Simulation summary

[r2SCAN+D3(BJ)] HfZrPdS6 (P1), +1% biaxial strain in the (010) plane: atomic volume = 20.5 A^3/atom
[r2SCAN+rVV10] Pd2SnO6 (C2/m), at 600 K: median group velocity of heat-carrying phonons along the direction of highest thermal conductivity = 3.7 km s⁻¹, median phonon scattering time for heat-carrying modes in the direction of best heat conduction = 6.1 ps
[rev-vdW-DF2] WAl (P4/nmm), (101) surface, 11.3 Å film: workfunction = 4.24 eV
[PBEsol] RbInS2 (R-3m, no. 166): frequency of the lowest Γ-point optical mode (negative values denote imaginary frequencies) = 70.07 cm⁻¹, relative permittivity εr (electronic contribution, averaged over directions) = 5.704, orientationally averaged refractive index in the long-wavelength limit = 2.388, birefringence n∥ − n⊥ relative to the optic axis = -0.294
[r2SCAN+U] Cu3(PO4)2 (P21/c, no. 14): copper 3d occupation number per atom = 9.2, VBM-referenced center of mass of the occupied Cu 3d partial DOS = -3.21 eV, phosphorus 3p occupation number per atom = 1.1, VBM-referenced center of mass of the occupied P 3p partial DOS = -5.37 eV, oxygen 2p occupation number per atom = 5.1, VBM-referenced center of mass of the occupied O 2p partial DOS = -3.21 eV
[r²SCAN] Sr2Pd3ZnGe4 (P-4m2): nearest-neighbour Pd–Ge distance = 2.54 angstrom, nearest-neighbour Zn–Ge distance = 2.58 angstrom, nearest-neighbour Sr–Ge distance = 3.33 angstrom
[r2SCAN+rVV10] non-crystalline zirconium hafnium oxide (Hf/(Zr+Hf) = 0.09) (remark: a learned potential made the glass): average Born effective charge of Hf = 5.16 e, average Born effective charge of O = -2.61 e, average Born effective charge of Zr = 5.22 e
[r2SCAN+rVV10] orthorhombic SnS(101) surface (Pnma, no. 62), top layer Sn, then Sn and S: Δz of surface Sn (positive away from the slab center) = -0.55 angstrom
[r²SCAN] CsLiSeO3·2H2O (Cm, no. 8): average electron effective mass = 1.10 m_0
[r²SCAN] MgNbNi6 (P4/mmm, no. 123): free-carrier plasma energy without interband screening = 2.66 eV, lowest bare plasma energy over all polarisations = 1.78 eV, lowest bulk plasmon energy = 10.46 eV, Q_LSP (−ε′/ε″) at 633 nm = 0.21, absorptance averaged over the solar spectrum in the opaque limit = 36 %, light transmittance τv of a 10 nm layer = 14 %
[r²SCAN] HfTi4Bi (C2/m): worst-axis ρ0λ = 49.6 ×10⁻¹⁶ Ω m²
[r²SCAN] a-Fe0.8Si0.07B0.13 (remark: a learned potential made the glass): isochoric specific heat capacity from harmonic phonons at 100 K = 0.234 J g⁻¹ K⁻¹, isochoric specific heat capacity from harmonic phonons at 150 K = 0.335 J g⁻¹ K⁻¹, isochoric specific heat capacity from harmonic phonons at 200 K = 0.394 J g⁻¹ K⁻¹, isochoric specific heat capacity from harmonic phonons at 250 K = 0.431 J g⁻¹ K⁻¹, isochoric specific heat capacity from harmonic phonons at 300 K = 0.454 J g⁻¹ K⁻¹, isochoric specific heat capacity from harmonic phonons at 400 K = 0.480 J g⁻¹ K⁻¹